Calculated properties

Compound, Space group, Theory, Result
Mg3MoO6, R3, r2SCAN, shear modulus μ 79.3 GPa; modulus of elasticity 202 GPa; Poisson coefficient 0.28; density ρ 4.20 g/cm³; modulus of hydrostatic compression 150 GPa; universal anisotropy index A^U 0.32
CaIrZnSn, Amm2, r2SCAN, shear modulus μ 30.5 GPa; modulus of elasticity 79.7 GPa; Poisson coefficient 0.30; density ρ 8.34 g/cm³; modulus of hydrostatic compression 64.2 GPa; universal anisotropy index A^U 1.4
C6H18SSi2, C2/c, r2SCAN+rVV10, shear modulus μ 2.9 GPa; modulus of elasticity 7.7 GPa; Poisson coefficient 0.32; density ρ 1.11 g/cm³; modulus of hydrostatic compression 6.8 GPa; universal anisotropy index A^U 6.6
LaTiSi, P4/nmm, r2SCAN, shear modulus μ 39.7 GPa; modulus of elasticity 98.4 GPa; Poisson coefficient 0.24; density ρ 5.09 g/cm³; modulus of hydrostatic compression 61.9 GPa; universal anisotropy index A^U 0.42
Mn4Ga2CN, P-3m1, r2SCAN, shear modulus μ 90.7 GPa; modulus of elasticity 218 GPa; Poisson coefficient 0.20; density ρ 6.80 g/cm³; modulus of hydrostatic compression 122 GPa; universal anisotropy index A^U 0.05
Sc4Rh2Cu, R-3m, r2SCAN, shear modulus μ 35.3 GPa; modulus of elasticity 95.4 GPa; Poisson coefficient 0.35; density ρ 5.71 g/cm³; modulus of hydrostatic compression 106 GPa; universal anisotropy index A^U 0.83
Ba2CuSi3, Fddd, r2SCAN, shear modulus μ 43.2 GPa; modulus of elasticity 104 GPa; Poisson coefficient 0.20; density ρ 4.63 g/cm³; modulus of hydrostatic compression 58.2 GPa; universal anisotropy index A^U 0.18
Sr3Fe2Cu2As4, P2/c, r2SCAN, shear modulus μ 40.9 GPa; modulus of elasticity 102 GPa; Poisson coefficient 0.24; density ρ 5.53 g/cm³; modulus of hydrostatic compression 64.9 GPa; universal anisotropy index A^U 0.17
Mg2IrPd, P4/mmm, r2SCAN, shear modulus μ 64.1 GPa; modulus of elasticity 165 GPa; Poisson coefficient 0.29; density ρ 9.51 g/cm³; modulus of hydrostatic compression 128 GPa; universal anisotropy index A^U 0.41
TbNiRhAs2, P4/nmm, r2SCAN, shear modulus μ 53 GPa; modulus of elasticity 142 GPa
CaNi(SO4)2, C2/m, r2SCAN+U, shear modulus μ 42.0 GPa; modulus of elasticity 105 GPa; Poisson coefficient 0.25; density ρ 3.32 g/cm³; modulus of hydrostatic compression 64.2 GPa; universal anisotropy index A^U 0.81
ordered Mg3In0.5Ga0.5, P4/mmm, r2SCAN, shear modulus μ 23.0 GPa; modulus of elasticity 59.2 GPa; Poisson coefficient 0.28; density ρ 3.24 g/cm³; modulus of hydrostatic compression 45.8 GPa; universal anisotropy index A^U 0.08